Calculated properties

Q: What does r2SCAN meta-GGA give for ScPaV2O8 (I-4, No. 82)?
A: The V_zz(Sc) is 0.58 ×10²¹ V/m², the η of the EFG at Sc is 0.00, the magnitude of C_Q(Sc) is 3.10 MHz and the highest Sc NQR frequency is 0.665 MHz.

Q: What does r2SCAN+rVV10 give for Na4Ba3P4 (Immm, No. 71)?
A: The V_zz(Na) is 0.47 ×10²¹ V/m², the η of the EFG at Na is 0.97, the magnitude of C_Q(Na) is 1.19 MHz and the highest Na NQR frequency is 0.679 MHz.